Simulation summary

r2SCAN+rVV10 predicts that the UWO6 (01-12) surface [R-3] has a depth of the valence band maximum below the vacuum level in semilocal DFT of 8.88 eV and a surface electron affinity (semilocal DFT) of 6.76 eV. DFT-r2SCAN gives the MgIn2Se4 (100) surface [I-4] a depth of the valence band maximum below the vacuum level in semilocal DFT of 6.95 eV and a surface electron affinity (semilocal DFT) of 5.06 eV. r2SCAN+rVV10 predicts that the Li3TcO5 (001) surface [C2/m] has a depth of the valence band maximum below the vacuum level in semilocal DFT of 7.55 eV and a surface electron affinity (semilocal DFT) of 5.74 eV. r2SCAN+rVV10 gives the (001) surface of Pb2OS [P4/nmm] a depth of the valence band maximum below the vacuum level in semilocal DFT of 4.45 eV and a surface electron affinity (semilocal DFT) of 2.90 eV.